cuprite (Cu2O): theory against experiment

Melting point. Calculations give 1105 K with DFT (PBEsol) and 1225 K with DFT (r2SCAN). Experiment gives 1234 °C, or 1507 K.

Heat capacity at 300 K. Calculations give 61.8 J/(K mol Cu2O) with DFT (r2SCAN). Measurements give 62.6 J/(mol K) (heat capacity, 298.15 K).